YZr in P-6m2 / GGA-PBE / volume of the conventional unit cell (2 atoms): 54.49 Å³
Bi3CsMgZn3 in Pmm2 / SG4 / cell volume: 235.6 Å³ / number of atoms in the cell: 8
Cu16N32NbP15 in I-4 / HSE06 hybrid DFT / unit cell volume (128 atoms): 1253 Å³
Cu3N in Pm-3m / AM05 / unit cell volume (Z = 1): 53.60 Å³ / volume per atom: 13.40 Å³
Se2TeZr in P-1 / r²SCAN+rVV10 / volume of the unit cell (Z = 4): 419.5 Å³ / volume per atom: 26.22 Å³
As5Ga3In3P in Pmm2 / GGA-PBEsol / unit cell volume (Z = 1): 298.4 Å³ / volume per atom: 24.87 Å³
Cd3S2Te2Zn in Pmm2 / GGA-PBEsol / conventional cell volume: 220.7 Å³ / number of atoms in the cell: 8
AgIn4Ni in P4/mmm / PET-OMat-S (machine-learned potential) / cell volume: 135.0 Å³ / number of formula units Z: 1
BaO6SrZr2 in Imm2 / MACE-MPA-0 (machine-learned potential) / cell volume V: 298.4 Å³ / number of formula units Z: 2 / volume per atom: 14.92 Å³
CaLiP in F-43m / LAK / volume of the conventional unit cell (Z = 4): 229.2 Å³
Ni in Fm-3m / CHGNet 0.3.0 (machine-learned potential) / unit cell volume: 43.00 Å³ / number of atoms in the cell: 4 / volume per atom: 10.75 Å³
CaScSn in Pnma / r2SCAN meta-GGA / volume of the unit cell (12 atoms): 339.1 Å³ / volume per atom: 28.26 Å³
MgNiSi in Pnma / PET-OMat-S (machine-learned potential) / volume of the unit cell: 171.7 Å³ / number of atoms in the cell: 12
Ge2C in P3m1 / revPBE / unit cell volume (Z = 2): 95.17 Å³
Bi5Ni4Rb3Se2Y6 in R3m / r2SCAN meta-GGA / cell volume (hexagonal axes, 60 atoms): 1864 Å³
FeGeSi in Ima2 / GGA-PBEsol / unit cell volume: 155.6 Å³ / number of atoms in the cell: 12 / volume per atom: 12.97 Å³
HfNb3Rh12 in Im-3m / GGA-PBEsol / unit cell volume: 459.0 Å³ / number of formula units Z: 2 / volume per atom: 14.34 Å³
yttrium(III) phosphide in Fm-3m / GGA-PBEsol / volume of the conventional unit cell: 175.7 Å³ / number of formula units Z: 4 / volume per atom: 21.96 Å³
Ca2O8Pb3 in C2/m / r2SCAN meta-GGA / unit-cell volume: 399.3 Å³ / number of atoms in the cell: 26 / volume per atom: 15.36 Å³
AuGaMg2Se4 in I-42m / HSE06 hybrid DFT / unit cell volume (16 atoms): 407.3 Å³
IrPdCo2Ge4 in Pm / PET-OMat-S (machine-learned potential) / unit cell volume: 119.3 Å³ / number of atoms in the cell: 8
Na2Nb2Se3Te in P3m1 / GGA-PBEsol / unit cell volume: 168.7 Å³ / number of atoms in the cell: 8
LaMn2B6 in Immm / r2SCAN meta-GGA / unit cell volume (18 atoms): 174.1 Å³ / volume per atom: 9.670 Å³
gold in R-3m / r²SCAN+SOC / cell volume (hexagonal axes): 156.4 Å³ / number of atoms in the cell: 9
ReS3Se3V2 in Cm / rVV10 / conventional cell volume (Z = 2): 346.5 Å³
CdK2S4Si in C2 / r²SCAN+rVV10 / cell volume V (16 atoms): 408.6 Å³
In31RhS32Te16 in Cm / r²SCANh / unit cell volume (Z = 2): 5154 Å³
As2GaIn2Sb in P3m1 / HSE06 hybrid DFT / unit cell volume: 172.8 Å³ / number of atoms in the cell: 6 / volume per atom: 28.80 Å³
CsHTe3 in P21 / r2SCAN meta-GGA / cell volume: 409.4 Å³ / number of formula units Z: 2 / volume per atom: 40.94 Å³
Al5BiAs2Se3 in Pmm2 / MS1 / conventional cell volume (11 atoms): 287.6 Å³
InKO2 in P6_3/mmc / SevenNet-l3i5 (machine-learned potential) / unit cell volume: 121.1 Å³ / number of formula units Z: 2
AlAu3Rh2S6 in C2/m / GGA-PBEsol / cell volume V (24 atoms): 445.7 Å³ / volume per atom: 18.57 Å³